r²SCAN+rVV10, harmonic gives SrPtIn4 in Cmcm a highest phonon by r2SCAN with dispersion forces of 183 cm⁻¹, a vibrational entropy at 298 K by r2SCAN with dispersion forces of 270.6 J/(mol K), a frequency of the most imaginary phonon by r2SCAN with dispersion forces (negative, or 0 if there is none) of 0 cm⁻¹, a root-mean-square displacement of Pt along one axis at 0 K by r2SCAN with dispersion forces of 0.03332 Å, a mean force constant of Pt by r2SCAN of 130 N/m and a root-mean-square displacement of Pt along one axis at 298 K by r2SCAN of 0.09 Å. r²SCAN+rVV10, harmonic gives BiSb3Se6 in P2_1/m a highest phonon by r2SCAN with dispersion forces of 218 cm⁻¹, a vibrational entropy at 298 K by r2SCAN of 449 J/(mol K) and a most imaginary phonon (negative, or 0 if there is none) by r2SCAN of 0 cm⁻¹. r²SCAN+rVV10, harmonic predicts that Sr8PtN4 in R-3m has a highest phonon by r2SCAN with dispersion forces of 430 cm⁻¹, a vibrational entropy at 298 K by r2SCAN with dispersion forces of 445 J/(mol K), a frequency of the most imaginary phonon by r2SCAN with dispersion forces (negative, or 0 if there is none) of 0 cm⁻¹, a root-mean-square displacement of Pt along one axis at 0 K by r2SCAN with dispersion forces of 0.04029 Å, a mean force constant of Pt by r2SCAN of 58 N/m and a root-mean-square displacement of Pt along one axis at 298 K by r2SCAN of 0.124 Å.